DFT results

At the r2SCAN+U+rVV10 level, MnIBr4 (C2/c) shows a unit cell volume (Z = 4) of 790.1 Å³.
According to DFT (r2SCAN), rock-salt BiLa has a unit cell volume of 296.2 Å³ and a number of formula units Z of 4.
According to DFT (r2SCAN), WNbY5O12 (C2) has a unit cell volume (Z = 2) of 506.5 Å³.
According to DFT (r2SCAN), ScLiCs2I6 (Fm-3m) has a unit cell volume of 1641 Å³ and a number of formula units Z of 4.
According to DFT (r2SCAN), LaYSiN2O2 (P3m1) has a unit cell volume of 116.3 Å³ and a number of atoms in the cell of 7.
According to optB88-vdW, In2Tl3Cl2Br3 (Cm) has a unit cell volume of 716.1 Å³ and a number of formula units Z of 2.
According to r2SCAN+U, MgMnSe2O8 (I-4m2) has a unit cell volume (Z = 2) of 283.7 Å³.
According to MACE-MPA-0 (machine-learned potential), HgMnTe2 (P-4m2) has a unit cell volume (4 atoms) of 139.2 Å³.
According to DFT (r2SCAN), Sn9Pb3O16 (C222) has a unit cell volume of 987.2 Å³ and a number of formula units Z of 2.
According to MACE-MPA-0 (machine-learned potential), BiBa2Sb3 (C2/m) (remark: doubtful) has a unit cell volume of 415.4 Å³ and a number of formula units Z of 2.
According to DFT-PBEsol, Be2Cu2Lu (I4/mmm) has a unit cell volume of 131.0 Å³, a number of atoms in the cell of 10 and a volume per atom of 13.10 Å³.
At the DFT (r2SCAN) level, SrBa3Si2 (Pmc21) shows a unit cell volume of 449.8 Å³, a number of formula units Z of 2 and a volume per atom of 37.48 Å³.